DFT results

We ran r2SCAN meta-GGA on Sr3GeO5 (P-43m) and found that its avg. Bader charge (Sr) is 1.59 e, its avg. Bader charge (Ge) is 2.38 e and its avg. Bader charge (O) is -1.43 e.